Computed values

At the r2SCAN meta-GGA level, monoclinic NiCuAl₄ (C2/m, no. 12) shows a density of states within about 0.2 eV of the Fermi level of 0.398 states/eV per atom. According to r2SCAN meta-GGA, 3R-WS₂ has a Frohlich binding (hole) of 0.1 meV and a Frohlich binding (electron) of 0.1 meV. According to r2SCAN+rVV10, 40.8HfO₂-19.7Al₂O₃-27.6SiO₂-11.8Y₂O₃ glass (mol%) (remark: a learned potential made the glass; this method failed its lab check; its conductivities tend to be low) has a Allen-Feldman thermal conductivity (100 K) of 0.380 W/(m K), a Allen-Feldman thermal conductivity (150 K) of 0.534 W/(m K), a Allen-Feldman thermal conductivity (200 K) of 0.648 W/(m K), a Allen-Feldman thermal conductivity (250 K) of 0.731 W/(m K), a Allen-Feldman thermal conductivity (400 K) of 0.871 W/(m K) and a Allen-Feldman thermal conductivity (500 K) of 0.917 W/(m K). At the r2SCAN meta-GGA level, monoclinic Au₅Al₂ (C2/c, no. 15) shows a mean Bader charge (Au) of -0.80 e and a mean Bader charge (Al) of 1.99 e.